Computed values

- TiPtSe4 (space group P2/m): r²SCAN+D3(BJ) unit cell volume 131.5 Å³, number of atoms in the cell 6
- U2BN (space group R-3m): DFT (PBE) cell volume V (hexagonal axes, 24 atoms) 329.5 Å³, volume per atom 13.73 Å³